r2SCAN+rVV10 with HSE06 band edges predicts that 1L-PtSeTe/1L-MoSeTe (remark: this method failed a lab check: barrier for holes) has a hole barrier from the lower sheet into the upper of -0.252 eV. r2SCAN+rVV10 with HSE06 band edges predicts that 1L-ZrSe2/1L-PtSe2 (remark: this method failed a lab check: barrier for holes) has a hole barrier from the lower sheet into the upper of 0.089 eV. r2SCAN+rVV10 with HSE06 band edges predicts that 1L-Mo0.25W0.75S2/1L-WS2 (remark: this method failed a lab check: barrier for holes) has a hole barrier from the lower sheet into the upper of 0.104 eV. r2SCAN+rVV10 with HSE06 band edges predicts that 1L-HfNI/1L-MoSeS (remark: this method failed a lab check: barrier for holes) has a hole barrier from the lower sheet into the upper of -1.045 eV. r2SCAN+rVV10 with HSE06 band edges gives BiClTe on GeBi2Te4 (remark: this method failed a lab check: barrier for holes) a hole barrier from the lower sheet into the upper of 0.625 eV. r2SCAN+rVV10 with HSE06 band edges predicts that 1L-Mo0.5W0.5Se2/1L-HfSe2 (remark: this method failed a lab check: barrier for holes) has a hole barrier from the lower sheet into the upper of -0.410 eV. r2SCAN+rVV10 with HSE06 band edges predicts that 1L-MgI2/1L-CdI2 (remark: this method failed a lab check: barrier for holes) has a hole barrier from the lower sheet into the upper of 0.0931 eV. r2SCAN+rVV10 with HSE06 band edges gives 1L-PtTeSe/1L-Mo0.75W0.25S2 (remark: this method failed a lab check: barrier for holes) a hole barrier from the lower sheet into the upper of -0.511 eV.